We ran DFT-r2SCAN on hexagonal MgNb2N3 [P6_322, No. 182] and found that its volume of the conventional unit cell (Z = 4) is 247.2 Å³. When LuSi [Cmcm] is calculated with DFT-r2SCAN, the volume of the conventional unit cell is 158.4 Å³ and the number of atoms in the cell is 8. We ran SevenNet-l3i5 (machine-learned potential) on Hg2Mg2S3Te [Cm] and found that its volume of the conventional unit cell is 440.0 Å³ and its number of formula units Z is 2. When orthorhombic CuSeS3 [P2_12_12_1, No. 19] is calculated with r²SCAN+rVV10, the volume of the conventional unit cell (Z = 16) is 1672 Å³.